According to r2SCAN+rVV10, tetragonal CeP₂Se₆ in P4₂/m has a distance to the next valence band of 0.00 eV.

At the r2SCAN+rVV10 level, triclinic C₉H₅N in P1̄ shows a distance to the next valence band of 0.02 eV.

At the r2SCAN+rVV10 level, monoclinic C₂₂H₁₈Br₂N₂O₈ in C2/m shows a distance to the next valence band of 0.00 eV.

According to r²SCAN, monoclinic BaSF₆ in C2 has a distance to the next valence band of 0.44 eV.

According to r²SCAN, tetragonal Ra₃Ti₂O₇ in I4/mmm has a distance to the next valence band of 0.00 eV.

According to r2SCAN+rVV10, orthorhombic NaBaInSe₃ in Cmcm has a distance to the next valence band of 0.00 eV.

According to r²SCAN, tetragonal CaF₂ in P4₂/mnm has a distance to the next valence band of 0.12 eV.

At the r2SCAN+rVV10 level, S2Cl2 in Fdd2 shows a distance to the next valence band of 0.00 eV.

At the r²SCAN level, trigonal CsTlMo₂O₈ in P3̄m1 shows a distance to the next valence band of 0.00 eV.

According to r²SCAN, tetragonal SmMg₂H₇ in P4₁2₁2 has a distance to the next valence band of 0.00 eV.

At the r2SCAN+rVV10 level, orthorhombic BaSeCl in Immm shows a distance to the next valence band of 0.00 eV.

At the r²SCAN level, LiMgAlF6 in P321 shows a distance to the next valence band of 0.00 eV.

At the r²SCAN level, Rb2LiYF6 in Fm-3m shows a distance to the next valence band of 0.00 eV.

According to r2SCAN+rVV10, orthorhombic CsRbAsP₂ in Fmmm has a distance to the next valence band of 0.90 eV.

At the r2SCAN+rVV10 level, BaSrHfS4 in I4mm shows a distance to the next valence band of 0.17 eV.

According to r²SCAN, K5BaH7 in Cmcm has a distance to the next valence band of 0.00 eV.

According to r²SCAN, Tl2TiW3O12 in R-3m has a distance to the next valence band of 0.00 eV.

At the r2SCAN+rVV10 level, monoclinic KTlZnCl₄ in P2₁/m shows a distance to the next valence band of 0.00 eV.

According to r²SCAN, SrRhNpO6 in P-31c has a distance to the next valence band of 0.00 eV.

According to r2SCAN+rVV10, TiGeSe3 in Pnma has a distance to the next valence band of 0.00 eV.

At the r²SCAN level, orthorhombic KHfON in Pca2₁ shows a distance to the next valence band of 0.02 eV.

At the r2SCAN+rVV10 level, rhombohedral Na₂CaGeCl₆ in R3 shows a distance to the next valence band of 1.19 eV.

At the r2SCAN+rVV10 level, triclinic C₁₃H₁₄O₃S in P1̄ shows a distance to the next valence band of 0.00 eV.

According to r²SCAN, hexagonal Ba₃InB₉O₁₈ in P6₃/m has a distance to the next valence band of 0.00 eV.